Simulation summary

We ran r2SCAN on the (100) surface of Ba3In2O5F2 (I4/mmm, #139) (top layer Ba3In2O5F2, then Ba3In2O5F2) and found that its surface energy is 0.86 J/m².
We ran PBEsol on the (001) surface of IrCo (Pnma, #62) (10.3 Å film) and found that its surface energy is 3.27 J/m².
When the (010) surface of Ti2GaAl4Ge (Cmmm) is calculated with PBEsol, the surface energy is 1.71 J/m².
We ran r2SCAN+rVV10 on the (010) surface of LuPd (Cmcm, #63) and found that its surface energy is 1.35 J/m².
We ran r2SCAN on the (100) surface of SrMgSi2P4 (I-4) (ending in P over P and SrMgSi2) and found that its surface energy is 0.78 J/m².
Experimentally, Au (Fm-3m) has a mean surface energy of 1.41 J/m² (near melting point). When the (111) surface of bcc gold is calculated with r2SCAN, the surface energy is 0.99 J/m².
When the (111) surface of C15 YFe2 (top layer half a layer of Fe, then Y) is calculated with r2SCAN, the surface energy is 1.48 J/m².
When the (102) surface of ErBi2O4Cl (P4/mmm, #123) (top layer O, then O and Bi) is calculated with r2SCAN, the surface energy is 0.61 J/m².
When the (10-11) surface of LaGaTeO6 (P-31c, #163) is calculated with r2SCAN (remark: may be polar), the surface energy is 1.25 J/m².
We ran r2SCAN on the (001) surface of LiPd2Ag (I4/mmm) and found that its surface energy is 1.38 J/m².
When the (111) surface of C10H12Br4N2Pb (C2/m) (ending in Br over Br and 2 H) is calculated with r2SCAN+rVV10, the surface energy is 0.21 J/m².
When the (111) surface of RhIn3 (P42/mnm) (ending in half a plane of In over In) is calculated with r2SCAN, the surface energy is 0.84 J/m².